Computed values

With r²SCAN, we obtain for Ti2TcSi (titanium technetium silicide) in Fm-3m a unit cell volume (16 atoms) of 231.7 Å³.

With PBEsol, we obtain for InGa2P2As in Cm a unit cell volume (12 atoms) of 270.9 Å³.

With PBEsol, we obtain for FeB-type zirconium monosilicide a unit cell volume of 138.3 Å³, a number of atoms in the cell of 8 and a volume per atom of 17.28 Å³.

With PBE+D3(BJ), we obtain for Hg3AsSe4I in P63mc a unit cell volume (18 atoms) of 514.9 Å³ and a volume per atom of 28.61 Å³.

With PBE, we obtain for K4CdP2 (potassium cadmium phosphide) in R-3m a unit cell volume (hexagonal axes, Z = 3) of 774.7 Å³.

Calculations on Ti6In2O (titanium indium oxide) in P4/mmm with PBEsol yield a unit cell volume of 140.7 Å³, a number of atoms in the cell of 9 and a volume per atom of 15.63 Å³.

With rVV10, we obtain for SrCd2Sb2 in P-3m1 a unit cell volume of 158.5 Å³, a number of atoms in the cell of 5 and a volume per atom of 31.69 Å³.

Calculations on NbWCo2 intermetallic in P-1 with r²SCAN yield a unit cell volume of 1128 Å³ and a number of atoms in the cell of 80.